Calculated properties

Compound, Symmetry, Method, Result
Gd2OSe2, Pnma, r²SCAN, average frequency weighted by the Gd partial VDOS 114 1/cm; average frequency weighted by the O partial VDOS 387 1/cm; average frequency weighted by the Se partial VDOS 137 1/cm
trigonal LaF3, -, r²SCAN, average frequency weighted by the La partial VDOS 140 1/cm; average frequency weighted by the F partial VDOS 261 1/cm
monoclinic CaLaFeTaO6, Pc, r²SCAN+U, average frequency weighted by the Ca partial VDOS 196 1/cm; average frequency weighted by the La partial VDOS 130 1/cm; average frequency weighted by the Fe partial VDOS 207 1/cm; average frequency weighted by the Ta partial VDOS 179 1/cm; average frequency weighted by the O partial VDOS 402 1/cm
BaAl4As2O12, I4/m, r²SCAN, average frequency weighted by the Ba partial VDOS 98 1/cm; average frequency weighted by the Al partial VDOS 436 1/cm; average frequency weighted by the As partial VDOS 330 1/cm; average frequency weighted by the O partial VDOS 527 1/cm
monoclinic AgCuSb2Se4, C2, r²SCAN+rVV10, average phonon wavenumber 112 1/cm; Debye temperature from the first moment of the phonon density of states 214 K; largest phonon DOS gap 0 1/cm; ZPE 20.8 meV per atom; constant-volume specific heat capacity at 298 K 0.265 kJ/(kg K)
monoclinic Bi2CuPtO6, P2_1/c, r²SCAN, average phonon wavenumber 304 1/cm; Debye temperature from the first moment of the phonon density of states 584 K; largest phonon DOS gap 19 1/cm; ZPE 56.6 meV per atom; constant-volume specific heat capacity at 298 K 0.262 kJ/(kg K)
hexagonal Mn3SbTe3, P6_3/m, r²SCAN+rVV10, average frequency weighted by the Mn partial VDOS 150 1/cm; average frequency weighted by the Sb partial VDOS 89 1/cm; average frequency weighted by the Te partial VDOS 97 1/cm
trigonal Dy2O3, P-3m1, r²SCAN, average frequency weighted by the Dy partial VDOS 143 1/cm; average frequency weighted by the O partial VDOS 409 1/cm
monoclinic Ag2O(SO4), C2/m, r²SCAN, average frequency weighted by the Ag partial VDOS 134 1/cm; average frequency weighted by the S partial VDOS 639 1/cm; average frequency weighted by the O partial VDOS 458 1/cm
rhombohedral CoSi(BO3)2, R-3, r²SCAN+U, average frequency weighted by the Co partial VDOS 202 1/cm; average frequency weighted by the Si partial VDOS 497 1/cm; average frequency weighted by the B partial VDOS 915 1/cm; average frequency weighted by the O partial VDOS 583 1/cm
rhombohedral SrCaY4S8, R3m, r²SCAN+rVV10, average frequency weighted by the Sr partial VDOS 130 1/cm; average frequency weighted by the Ca partial VDOS 186 1/cm; average frequency weighted by the Y partial VDOS 144 1/cm; average frequency weighted by the S partial VDOS 220 1/cm
inverse trirutile V2WO6, -, r²SCAN+U, average frequency weighted by the V partial VDOS 287 1/cm; average frequency weighted by the W partial VDOS 171 1/cm; average frequency weighted by the O partial VDOS 447 1/cm